Within r²SCAN, Rh₂AgSe₄ [Fd-3m] is found to have an interband contribution to ε2 at 0.5 eV of 30, an interband contribution to ε2 at 0.75 eV of 12, an interband contribution to ε2 at 1 eV of 5.8, an interband contribution to ε2 at 1.25 eV of 8.3, an interband contribution to ε2 at 1.5 eV of 15 and an interband contribution to ε2 at 2 eV of 12. SnPdY [Pnma] was studied in r²SCAN, where its interband contribution to ε2 at 3 eV equals 10 and its interband contribution to ε2 at 5 eV equals 7.8. Within r²SCAN, Zn₂Cu₆Pd [C2/m] is found to have an interband contribution to ε2 at 3 eV of 6.7 and an interband contribution to ε2 at 5 eV of 6.7. Within r²SCAN, Zn₂Pd₈Se [P4/mmm] is found to have an interband contribution to ε2 at 3 eV of 9.8 and an interband contribution to ε2 at 5 eV of 4.8. Ni₄Co₂Zr [I4/mmm] was studied in r²SCAN, where its interband contribution to ε2 at 3 eV equals 17 and its interband contribution to ε2 at 5 eV equals 7.1. Within r²SCAN, Au₂PtMg₃La₃ [P-62m] is found to have an interband contribution to ε2 at 0.5 eV of 79, an interband contribution to ε2 at 0.75 eV of 48, an interband contribution to ε2 at 1 eV of 27, an interband contribution to ε2 at 1.25 eV of 19, an interband contribution to ε2 at 1.5 eV of 21 and an interband contribution to ε2 at 2 eV of 14. Within r²SCAN, TiRh3Zn2 [Cmmm] is found to have an interband contribution to ε2 at 3 eV of 26 and an interband contribution to ε2 at 5 eV of 8.6. RhNiCaP₂ [I4/mmm] was studied in r²SCAN, where its interband contribution to ε2 at 0.5 eV equals 49, its interband contribution to ε2 at 0.75 eV equals 40, its interband contribution to ε2 at 1 eV equals 30, its interband contribution to ε2 at 1.25 eV equals 26, its interband contribution to ε2 at 1.5 eV equals 24 and its interband contribution to ε2 at 2 eV equals 17. Zn₂Mg₃Sr [C2/m] was studied in r²SCAN, where its interband contribution to ε2 at 3 eV equals 6.5 and its interband contribution to ε2 at 5 eV equals 1.9. Within r²SCAN, TiZrCa₂As₄ [P2/m] is found to have an interband contribution to ε2 at 3 eV of 12 and an interband contribution to ε2 at 5 eV of 9.2. Within r²SCAN, AlNi₉Ta₂ [P4/mmm] is found to have an interband contribution to ε2 at 0.5 eV of 18, an interband contribution to ε2 at 0.75 eV of 27, an interband contribution to ε2 at 1 eV of 38, an interband contribution to ε2 at 1.25 eV of 40, an interband contribution to ε2 at 1.5 eV of 55 and an interband contribution to ε2 at 2 eV of 33. beta-AuSe was studied in r2SCAN+rVV10, where its interband contribution to ε2 at 0.5 eV equals 0.00, its interband contribution to ε2 at 0.75 eV equals 0.03, its interband contribution to ε2 at 1 eV equals 3.0, its interband contribution to ε2 at 1.25 eV equals 7.5, its interband contribution to ε2 at 1.5 eV equals 18 and its interband contribution to ε2 at 2 eV equals 20.